Calculated properties

Task: estimate the DFT (PBE) result for chalcopyrite CuInSe2 [I-42d].
Answer: cell volume (Z = 4) 406.7 Å³

Q: What does HSE06 hybrid DFT give for AlInGaAsP2 [C2221]?
A: The conventional cell volume is 548.7 Å³ and the number of atoms in the cell is 24.

Q: What does GFN1-xTB (tight binding) give for Nb8Fe [I4/mmm]?
A: The cell volume V is 325.6 Å³, the number of formula units Z is 2 and the volume per atom is 18.09 Å³.

Task: estimate the r2SCAN meta-GGA result for ordered Ge0.5Sn0.5O2 [P6_3mc].
Answer: unit-cell volume 294.6 Å³ and number of atoms in the cell 12